Computed values

Within hybrid DFT (HSE06), the La-Ag-Au-In compound LaAgAu3In (R3m, no. 160) is found to have a unit cell volume (hexagonal axes) of 382.6 Å³, a number of atoms in the cell of 18 and a volume per atom of 21.26 Å³. the Fe-Pd-Ni compound FePdNi6 (P4/mmm, no. 123) was studied in DFT-PBEsol, where its volume of the conventional unit cell (8 atoms) equals 88.50 Å³.